Pb₅SnSe₆ (lead tin selenide) [P3̄m1, No. 164], +2% uniaxial strain along [0001] / DFT-PBEsol / strain energy: 1.699 meV atom⁻¹ / uniaxial stress (+ tensile, − compressive): 1.002 GPa
CaTlSbBr2Cl4 [C2], +3% uniaxial strain along [001], other dimensions held / DFT-PBEsol / strain energy: 1.303 meV atom⁻¹ / uniaxial stress (+ tensile, − compressive): 0.409 GPa
Cu3Au-type TiPt₃, -3% uniaxial strain along [110], other dimensions held / PBEsol+D3(BJ) / strain energy: 22.70 meV atom⁻¹ / uniaxial stress (+ tensile, − compressive): -17.86 GPa
Ti2RhPtGa2 [P-6m2], +2.4% biaxial strain in the (0001) plane, other dimensions held / SevenNet-l3i5 (machine-learned potential) / strain energy: 21.72 meV atom⁻¹ / average in-plane normal stress (+ tensile, − compressive): 8.826 GPa
Lu₂C₃N₆ [R32, No. 155], +2.25% biaxial strain in the (10-10) plane / DFT-PBEsol / strain energy: 8.212 meV atom⁻¹ / average in-plane normal stress (+ tensile, − compressive): 3.997 GPa
orthorhombic V₂O₅ [Pmmn, No. 59], +4.5% uniaxial strain along [010] / DFT-r2SCAN / strain energy: 8.970 meV atom⁻¹ / uniaxial stress (+ tensile, − compressive): 5.084 GPa
AlSb (aluminum antimonide), -0.75% biaxial strain in the (110) plane / DFT-PBEsol / strain energy: 1.167 meV atom⁻¹ / average in-plane normal stress (+ tensile, − compressive): -0.818 GPa
BaMgAsBr [P4/nmm, No. 129], +2% biaxial strain in the (110) plane, other dimensions held / DFT-PBEsol / strain energy: 5.495 meV atom⁻¹ / average in-plane normal stress (+ tensile, − compressive): 1.481 GPa
InGaSSe [P3m1], +1.5% biaxial strain in the (0001) plane, other dimensions held / DFT (LDA) / strain energy: 3.441 meV atom⁻¹ / average in-plane normal stress (+ tensile, − compressive): 1.572 GPa
Lu2PdAg [P4/mmm], +1.5% uniaxial strain along [110], other dimensions held / MACE-MPA-0 (machine-learned potential) / strain energy: 1.897 meV atom⁻¹ / uniaxial stress (+ tensile, − compressive): 1.852 GPa
Li2TlAlSe4 [I-4], -3% biaxial strain in the (001) plane / DFT-r2SCAN / strain energy: 5.520 meV atom⁻¹ / average in-plane normal stress (+ tensile, − compressive): -1.223 GPa
In6NP4As [R3], +1% biaxial strain in the (0001) plane / r2SCAN+rVV10 / strain energy: 2.267 meV atom⁻¹ / average in-plane normal stress (+ tensile, − compressive): 1.501 GPa